Task: estimate the r2SCAN+rVV10 result for BAs(110) [F$\bar{4}$3m] deposited on CdS(110) [F$\bar{4}$3m].
Answer: W$_{sep}$ 0.85 J/m^2, minimum interfacial distance 1.92 Å and dipole potential step across the interface 0.50 eV

Q: What does r2SCAN+rVV10 give for ScPtSb(110) [F$\bar{4}$3m] deposited on Si$_3$Ge(112) [P$\bar{4}$m2] [diamond structure (110)]?
A: The W$_{sep}$ is 2.00 J/m^2, the minimum interfacial distance is 2.36 Å and the dipole potential step across the interface is -0.758 eV.

Q: What does r2SCAN+rVV10 give for P4/nmm LaOCl(001) on Fd-3m Ge(100)?
A: The W$_{sep}$ is 0.345 J/m^2, the minimum interfacial distance is 3.56 Å and the dipole potential step across the interface is 0.893 eV.

Q: What does r2SCAN+rVV10 give for NaF(100) [Fm$\bar{3}$m] deposited on GaF$_3$(01$\bar{1}$2) [R$\bar{3}$c]?
A: The W$_{sep}$ is 0.187 J/m^2, the minimum interfacial distance is 2.48 Å and the dipole potential step across the interface is -0.0263 eV.

Q: What does r2SCAN+rVV10 give for PbZrO$_3$(100) [Pbam] deposited on WS$_2$(0001) [P6$_3$/mmc]?
A: The W$_{sep}$ is 0.29 J/m^2, the minimum interfacial distance is 2.87 Å and the dipole potential step across the interface is 0.00 eV.

Q: What does r2SCAN+rVV10 give for TiN(100) [Fm$\bar{3}$m] deposited on KBiS$_2$(10$\bar{1}$4) [R$\bar{3}$m] (remark: this method failed a lab check: work of separation)?
A: The W$_{sep}$ is 0.888 J/m^2.

Q: What does r2SCAN+rVV10 give for R-3 MgPSe3(0001) on P-3m1 SnSe2(0001)?
A: The W$_{sep}$ is 0.26 J/m^2, the minimum interfacial distance is 3.84 Å and the dipole potential step across the interface is -0.07 eV.

Q: What does r2SCAN+rVV10 give for P-31c Ti3O(0001) on R3m InSe(0001) (remark: this method failed a lab check: work of separation)?
A: The W$_{sep}$ is 2.39 J/m^2.

Task: estimate the r2SCAN+rVV10 result for RhSi(100) [P2$_1$3] deposited on BaSnO$_3$(100) [Pm$\bar{3}$m] (remark: this method failed a lab check: work of separation).
Answer: W$_{sep}$ 1.62 J/m^2

Q: What does r2SCAN+rVV10 give for LaSe(100) [Fm$\bar{3}$m] deposited on Mg$_2$SiO$_4$(100) [Pnma] (remark: this method failed a lab check: work of separation)?
A: The W$_{sep}$ is 0.73 J/m^2.

Task: estimate the r2SCAN+rVV10 result for PbTi$_3$O$_7$(001) [P2$_1$/m] deposited on Bi$_2$GeTe$_4$(0001) [R$\bar{3}$m].
Answer: W$_{sep}$ 0.317 J/m^2, minimum interfacial distance 3.18 Å and dipole potential step across the interface 0.268 eV

Task: estimate the r2SCAN+rVV10 result for K(110) in contact with TiC(001).
Answer: W$_{sep}$ 0.85 J/m^2, W$_{adh}$ (upper limit 2 × metal surface energy) 0.26 J/m^2, contact angle θ 0 ° and separation between the metal and substrate slabs 2.81 Å

Q: What does r2SCAN+rVV10 give for Sb$_2$Te(0001) [P$\bar{3}$m1] deposited on HfH$_2$(101) [I4/mmm]?
A: The W$_{sep}$ is 0.889 J/m^2, the minimum interfacial distance is 2.46 Å and the Φ(Sb$_2$Te) − Φ(HfH$_2$) is 0.721 eV.

Task: estimate the r2SCAN+rVV10 result for Pb$_3$O$_4$(110) [Pbam] deposited on CaGeN$_2$(110) [I$\bar{4}$2d].
Answer: W$_{sep}$ 0.691 J/m^2, minimum interfacial distance 1.94 Å and dipole potential step across the interface 0.287 eV

Task: estimate the r2SCAN+rVV10 result for I-42d CuGaSe2(110) on Pnma CaTiO3(001).
Answer: W$_{sep}$ 0.965 J/m^2, minimum interfacial distance 1.90 Å and dipole potential step across the interface 1.31 eV

Q: What does r2SCAN+rVV10 give for ZnV$_2$O$_6$(001) [C2/m] deposited on BiVO$_4$(110) [C2/c], coincidence cell 3?
A: The W$_{sep}$ is 0.864 J/m^2, the minimum interfacial distance is 1.84 Å and the dipole potential step across the interface is 0.206 eV.

Task: estimate the r2SCAN+rVV10 result for PbS(110) [Fm$\bar{3}$m] deposited on SrZrN$_2$(10$\bar{1}$4) [R$\bar{3}$m].
Answer: W$_{sep}$ 0.754 J/m^2, minimum interfacial distance 2.30 Å and dipole potential step across the interface 1.22 eV

Task: estimate the r2SCAN+rVV10 result for Ag(111) [Fm$\bar{3}$m] deposited on Te(10$\bar{1}$0) [P3$_1$21] (remark: this method failed a lab check: work of separation).
Answer: W$_{sep}$ 0.85 J/m^2

Task: estimate the r2SCAN+rVV10 result for CsPbCl$_3$(100) [Pm$\bar{3}$m] deposited on ZnTe(110) [F$\bar{4}$3m].
Answer: W$_{sep}$ 0.31 J/m^2, minimum interfacial distance 2.34 Å and dipole potential step across the interface -0.87 eV

Q: What does r2SCAN+rVV10 give for Na(110) [Im$\bar{3}$m] deposited on Pt$_2$B(0001) [P6$_3$/mmc], coincidence cell 4?
A: The W$_{sep}$ is 1.91 J/m^2, the minimum interfacial distance is 2.76 Å and the Φ(Na) − Φ(Pt$_2$B) is -2.46 eV.

Task: estimate the r2SCAN+rVV10 result for Fm-3m TaC(100) on R-3m LiRhO2(0001) (remark: this method failed a lab check: work of separation).
Answer: W$_{sep}$ 0.82 J/m^2

Task: estimate the r2SCAN+rVV10 result for LiPd(10$\bar{1}$1) [P$\bar{6}$m2] deposited on ZnS(110) [F$\bar{4}$3m] (remark: this method failed a lab check: work of separation).
Answer: W$_{sep}$ 1.30 J/m^2

Q: What does r2SCAN+rVV10 give for Th(111) [Fm$\bar{3}$m] deposited on Rh(111) [Fm$\bar{3}$m]?
A: The W$_{sep}$ is 4.98 J/m^2, the minimum interfacial distance is 2.47 Å and the Φ(Th) − Φ(Rh) is -1.60 eV.

Task: estimate the r2SCAN+rVV10 result for CuInO$_2$(11$\bar{2}$0) [R$\bar{3}$m] deposited on GaAs(110) [F$\bar{4}$3m].
Answer: W$_{sep}$ 1.29 J/m^2, minimum interfacial distance 1.94 Å and dipole potential step across the interface -0.66 eV

Task: estimate the r2SCAN+rVV10 result for Al(100) [Fm$\bar{3}$m] deposited on ZnGa$_2$O$_4$(110) [Fd$\bar{3}$m] (remark: this method failed a lab check: work of separation).
Answer: W$_{sep}$ 2.03 J/m^2

Q: What does r2SCAN+rVV10 give for P63/mmc Ta2GaC(0001) on Pm-3m VTc(111)?
A: The W$_{sep}$ is 4.68 J/m^2, the minimum interfacial distance is 2.41 Å and the Φ(Ta$_2$GaC) − Φ(VTc) is 0.80 eV.

Q: What does r2SCAN+rVV10 give for Im-3m Cr(100) on Pnnm NiSb2(101)?
A: The W$_{sep}$ is 2.27 J/m^2, the minimum interfacial distance is 2.60 Å and the Φ(Cr) − Φ(NiSb$_2$) is -0.90 eV.

Task: estimate the r2SCAN+rVV10 result for PtS(001) [P4$_2$/mmc] deposited on Ag$_2$O(100) [Pn$\bar{3}$m].
Answer: W$_{sep}$ 1.65 J/m^2, minimum interfacial distance 2.06 Å and dipole potential step across the interface 0.210 eV

Q: What does r2SCAN+rVV10 give for MgF$_2$(110) [P4$_2$/mnm] deposited on Ba$_2$ZnBi$_2$(011) [Ibam], coincidence cell 2?
A: The W$_{sep}$ is 0.721 J/m^2, the minimum interfacial distance is 2.59 Å and the dipole potential step across the interface is 0.396 eV.

Task: estimate the r2SCAN+rVV10 result for ScGe$_2$(010) [Cmcm] deposited on NiSi(001) [Pnma].
Answer: W$_{sep}$ 2.52 J/m^2, minimum interfacial distance 2.31 Å and Φ(ScGe$_2$) − Φ(NiSi) 0.538 eV

Q: What does r2SCAN+rVV10 give for Pmc21 AlInN2(100) [wurtzite (11-20)] on Fm-3m Li2Te(111)?
A: The W$_{sep}$ is 1.20 J/m^2, the minimum interfacial distance is 1.89 Å and the dipole potential step across the interface is 1.12 eV.

Q: What does r2SCAN+rVV10 give for GaF$_3$(10$\bar{1}$4) [R$\bar{3}$c] deposited on Sr$_2$Nb$_2$O$_7$(010) [Cmc2$_1$]?
A: The W$_{sep}$ is 1.02 J/m^2, the minimum interfacial distance is 1.99 Å and the dipole potential step across the interface is 3.52 eV.